First-principles data

With r2SCAN meta-GGA, we obtain for Ga3PtLa (space group I-4m2) a total DOS at the Fermi energy calculated with SOC of 0.40 per eV per atom.
With r2SCAN meta-GGA, we obtain for GaIrNiSc (space group I-4m2) a total DOS at the Fermi energy calculated with SOC of 0.31 per eV per atom.